Q: What does r2SCAN give for Ga1 Rh4 Ti1 Zn2 in P4/mmm, no. 123?
A: The energy above the hull (EAH) is 0.0 meV atom⁻¹, the cohesive energy is 4.81 eV/atom, the electronic density of states at the Fermi level N(E_F) is 0.21 per eV per atom, the bare electronic specific heat coefficient γ is 4.00 mJ/(mol K²) and the density is 10.1 g/cm³.

Q: What does r2SCAN+rVV10 give for Ag1 Ca1 N1 Sr2 in P4/mmm, no. 123?
A: The energy above the hull (EAH) is 88 meV atom⁻¹, the cohesive energy is 3.33 eV/atom, the electronic density of states at the Fermi level N(E_F) is 0.54 per eV per atom, the bare electronic specific heat coefficient γ is 6.35 mJ/(mol K²) and the density is 4.26 g/cm³.

Q: What does r2SCAN give for Ga1 Pd9 Ta2 in P4/mmm, no. 123?
A: The energy above the hull (EAH) is 46 meV atom⁻¹, the cohesive energy is 5.10 eV/atom, the electronic density of states at the Fermi level N(E_F) is 0.61 per eV per atom, the bare electronic specific heat coefficient γ is 17.4 mJ/(mol K²), the density is 12.77 g/cm³ and the ΔH_f (incl. SOC) is -0.465 eV/atom.

Task: estimate the r2SCAN result for In1 Rh2 Y2 in C2/c, no. 15.
Answer: energy above the hull (EAH) 19 meV atom⁻¹, cohesive energy 5.14 eV/atom, electronic density of states at the Fermi level N(E_F) 0.60 per eV per atom, bare electronic specific heat coefficient γ 7.10 mJ/(mol K²) and density 7.73 g/cm³

Task: estimate the r2SCAN+U result for Ag1 Cd2 Co1 F8 in Cmmm, no. 65.
Answer: energy above the hull (EAH) 40 meV atom⁻¹, electronic density of states at the Fermi level N(E_F) 0.10 per eV per atom, bare electronic specific heat coefficient γ 2.9 mJ/(mol K²) and density 5.32 g/cm³

Q: What does r2SCAN give for VFe5Al4 in P4/mmm?
A: The energy above the hull (EAH) is 65 meV atom⁻¹, the cohesive energy is 4.43 eV/atom, the electronic density of states at the Fermi level N(E_F) is 0.30 per eV per atom, the bare electronic specific heat coefficient γ is 7.1 mJ/(mol K²) and the density is 5.88 g/cm³.

Task: estimate the r2SCAN result for In2 La1 Sr3 in Pmc2₁, no. 26.
Answer: energy above the hull (EAH) 45 meV atom⁻¹, cohesive energy 2.77 eV/atom, electronic density of states at the Fermi level N(E_F) 1.10 per eV per atom, bare electronic specific heat coefficient γ 15.60 mJ/(mol K²) and density 4.68 g/cm³

Q: What does r2SCAN give for S4 Sb1 Sc5 in Immm, no. 71?
A: The energy above the hull (EAH) is 81 meV atom⁻¹, the cohesive energy is 5.30 eV/atom, the electronic density of states at the Fermi level N(E_F) is 0.50 per eV per atom, the bare electronic specific heat coefficient γ is 11.7 mJ/(mol K²), the density is 4.10 g/cm³ and the ΔH_f (incl. SOC) is -1.846 eV/atom.

Q: What does r2SCAN give for AgAuZn6 in P-6m2?
A: The energy above the hull (EAH) is 15 meV atom⁻¹, the cohesive energy is 1.98 eV/atom, the electronic density of states at the Fermi level N(E_F) is 0.20 per eV per atom, the bare electronic specific heat coefficient γ is 3.84 mJ/(mol K²), the density is 9.79 g/cm³ and the ΔH_f (incl. SOC) is -0.100 eV/atom.

Q: What does r2SCAN give for Al4 Pd1 Rh1 in C2/m, no. 12?
A: The energy above the hull (EAH) is 73 meV atom⁻¹, the cohesive energy is 4.71 eV/atom, the electronic density of states at the Fermi level N(E_F) is 0.16 per eV per atom, the bare electronic specific heat coefficient γ is 2.34 mJ/(mol K²) and the density is 6.13 g/cm³.

Q: What does r2SCAN give for In2 Sc1 in Pnma, no. 62?
A: The energy above the hull (EAH) is 53 meV atom⁻¹, the cohesive energy is 3.36 eV/atom, the electronic density of states at the Fermi level N(E_F) is 0.70 per eV per atom, the bare electronic specific heat coefficient γ is 4.92 mJ/(mol K²) and the density is 6.63 g/cm³.

Task: estimate the r2SCAN result for Ba1 Cu3 Sb2 in C2/m, no. 12.
Answer: energy above the hull (EAH) 44 meV atom⁻¹, cohesive energy 3.55 eV/atom, electronic density of states at the Fermi level N(E_F) 0.27 per eV per atom, bare electronic specific heat coefficient γ 3.84 mJ/(mol K²), density 7.06 g/cm³ and ΔH_f (incl. SOC) -0.413 eV/atom

Q: What does r2SCAN give for Ca2 Mg1 Sr1 in P4/mmm, no. 123?
A: The energy above the hull (EAH) is 34 meV atom⁻¹, the cohesive energy is 1.94 eV/atom, the electronic density of states at the Fermi level N(E_F) is 1.09 per eV per atom, the bare electronic specific heat coefficient γ is 10.28 mJ/(mol K²) and the density is 1.97 g/cm³.

Q: What does r2SCAN give for Fe1 Hf1 Rh1 Sn1 in F4̄3m, no. 216?
A: The energy above the hull (EAH) is 76 meV atom⁻¹, the cohesive energy is 5.44 eV/atom, the electronic density of states at the Fermi level N(E_F) is 0.36 per eV per atom, the bare electronic specific heat coefficient γ is 3.36 mJ/(mol K²), the density is 11.69 g/cm³ and the ΔH_f (incl. SOC) is -0.505 eV/atom.

Task: estimate the r2SCAN result for Pd1 Sc4 Zn1 in P4/mmm, no. 123.
Answer: energy above the hull (EAH) 54 meV atom⁻¹, cohesive energy 4.04 eV/atom, electronic density of states at the Fermi level N(E_F) 0.65 per eV per atom, bare electronic specific heat coefficient γ 9.24 mJ/(mol K²) and density 4.75 g/cm³

Task: estimate the r2SCAN result for Cr1 Ru1 Si1 V1 in F4̄3m, no. 216.
Answer: energy above the hull (EAH) 34 meV atom⁻¹, cohesive energy 5.25 eV/atom, electronic density of states at the Fermi level N(E_F) 0.43 per eV per atom, bare electronic specific heat coefficient γ 4.08 mJ/(mol K²) and density 7.72 g/cm³

Q: What does r2SCAN give for Cu3 La2 Ni2 in C2/m, no. 12?
A: The energy above the hull (EAH) is 28 meV atom⁻¹, the cohesive energy is 4.32 eV/atom, the electronic density of states at the Fermi level N(E_F) is 0.40 per eV per atom, the bare electronic specific heat coefficient γ is 6.51 mJ/(mol K²) and the density is 7.89 g/cm³.

Q: What does r2SCAN give for Mo1 Nb2 Ti1 in P4/mmm, no. 123?
A: The energy above the hull (EAH) is 42 meV atom⁻¹, the cohesive energy is 5.83 eV/atom, the electronic density of states at the Fermi level N(E_F) is 1.21 per eV per atom, the bare electronic specific heat coefficient γ is 11.36 mJ/(mol K²) and the density is 7.99 g/cm³.

Task: estimate the r2SCAN result for Cu1 In3 Ni1 in Imma, no. 74.
Answer: energy above the hull (EAH) 60 meV atom⁻¹, cohesive energy 3.24 eV/atom, electronic density of states at the Fermi level N(E_F) 0.30 per eV per atom, bare electronic specific heat coefficient γ 3.55 mJ/(mol K²) and density 8.44 g/cm³

Task: estimate the r2SCAN+U result for CoCrO₄ (cobalt chromate) in I4₁md, no. 109.
Answer: energy above the hull (EAH) 109 meV atom⁻¹, electronic density of states at the Fermi level N(E_F) 0.22 per eV per atom, bare electronic specific heat coefficient γ 3.06 mJ/(mol K²) and density 5.37 g/cm³
Experimentally, CoCrO4 (phase not stated) has a density of 4 g/cm³ (298 K).

Q: What does r2SCAN give for Co1 Rh5 in P2/m, no. 10?
A: The energy above the hull (EAH) is 30 meV atom⁻¹, the cohesive energy is 5.30 eV/atom, the electronic density of states at the Fermi level N(E_F) is 1.11 per eV per atom, the bare electronic specific heat coefficient γ is 15.78 mJ/(mol K²) and the density is 11.87 g/cm³.

Q: What does r2SCAN give for Al5 W1 in R3̄c, no. 167?
A: The energy above the hull (EAH) is 13 meV atom⁻¹, the cohesive energy is 4.49 eV/atom, the electronic density of states at the Fermi level N(E_F) is 0.24 per eV per atom, the bare electronic specific heat coefficient γ is 3.36 mJ/(mol K²), the density is 5.83 g/cm³ and the ΔH_f (incl. SOC) is -0.155 eV/atom.
Measurements on Al5 W1 (δ, hexagonal MoAl5-type) find a density of 5.71 g/cm³ (X-ray).

Task: estimate the r2SCAN result for Hf1 Ru3 Ti2 in P4/mmm, no. 123.
Answer: energy above the hull (EAH) 27 meV atom⁻¹, cohesive energy 6.59 eV/atom, electronic density of states at the Fermi level N(E_F) 0.22 per eV per atom, bare electronic specific heat coefficient γ 3.06 mJ/(mol K²), density 10.49 g/cm³ and ΔH_f (incl. SOC) -0.823 eV/atom

Q: What does r2SCAN give for Ca1 Ge6 Rh4 in I4̄2m, no. 121?
A: The energy above the hull (EAH) is 22 meV atom⁻¹, the cohesive energy is 4.86 eV/atom, the electronic density of states at the Fermi level N(E_F) is 0.17 per eV per atom, the bare electronic specific heat coefficient γ is 4.4 mJ/(mol K²) and the density is 7.66 g/cm³.

Task: estimate the r2SCAN result for Al2 Mn1 Pd1 Pt2 Ti2 in P4̄m2, no. 115.
Answer: energy above the hull (EAH) 47 meV atom⁻¹, cohesive energy 5.24 eV/atom, electronic density of states at the Fermi level N(E_F) 0.51 per eV per atom, bare electronic specific heat coefficient γ 9.68 mJ/(mol K²), density 9.85 g/cm³ and ΔH_f (incl. SOC) -0.829 eV/atom

Q: What does r2SCAN give for As3 Nb4 in Cmcm, no. 63?
A: The energy above the hull (EAH) is 24 meV atom⁻¹, the cohesive energy is 5.61 eV/atom, the electronic density of states at the Fermi level N(E_F) is 0.50 per eV per atom, the bare electronic specific heat coefficient γ is 8.33 mJ/(mol K²) and the density is 8.08 g/cm³.

Q: What does r2SCAN give for Cr1 Mn2 V6 in C2/m, no. 12?
A: The energy above the hull (EAH) is 46 meV atom⁻¹, the cohesive energy is 4.28 eV/atom, the electronic density of states at the Fermi level N(E_F) is 0.93 per eV per atom, the bare electronic specific heat coefficient γ is 19.71 mJ/(mol K²) and the density is 6.72 g/cm³.

Q: What does r2SCAN+rVV10 give for Ce3 K3 Pu1 Se8 in R3̄m, no. 166?
A: The energy above the hull (EAH) is 25 meV atom⁻¹, the cohesive energy is 4.67 eV/atom, the electronic density of states at the Fermi level N(E_F) is 1.07 per eV per atom, the bare electronic specific heat coefficient γ is 37.9 mJ/(mol K²), the density is 4.84 g/cm³ and the ΔH_f (incl. SOC) is -1.929 eV/atom.

Q: What does r2SCAN give for Au3 Rh1 Zn6 in P2₁/m, no. 11?
A: The energy above the hull (EAH) is 44 meV atom⁻¹, the cohesive energy is 2.70 eV/atom, the electronic density of states at the Fermi level N(E_F) is 0.26 per eV per atom, the bare electronic specific heat coefficient γ is 6.1 mJ/(mol K²), the density is 12.04 g/cm³ and the ΔH_f (incl. SOC) is -0.254 eV/atom.

Task: estimate the r2SCAN result for La2 Ni3 Zn2 in C2/m, no. 12.
Answer: energy above the hull (EAH) 73 meV atom⁻¹, cohesive energy 3.83 eV/atom, electronic density of states at the Fermi level N(E_F) 0.59 per eV per atom, bare electronic specific heat coefficient γ 9.80 mJ/(mol K²) and density 7.61 g/cm³

Q: What does r2SCAN give for Bi1 Pd1 Se1 in F4̄3m, no. 216?
A: The energy above the hull (EAH) is 170 meV atom⁻¹, the cohesive energy is 3.21 eV/atom, the electronic density of states at the Fermi level N(E_F) is 0.28 per eV per atom, the bare electronic specific heat coefficient γ is 1.98 mJ/(mol K²), the density is 9.29 g/cm³ and the ΔH_f (incl. SOC) is -0.202 eV/atom.
In experiments on Bi1 Pd1 Se1 (padmaite, P213), the density is 9.86 g/cm³.

Q: What does r2SCAN give for Ni1 Pd6 Ti1 in P4/mmm, no. 123?
A: The energy above the hull (EAH) is 42 meV atom⁻¹, the cohesive energy is 4.58 eV/atom, the electronic density of states at the Fermi level N(E_F) is 0.68 per eV per atom, the bare electronic specific heat coefficient γ is 12.80 mJ/(mol K²) and the density is 10.69 g/cm³.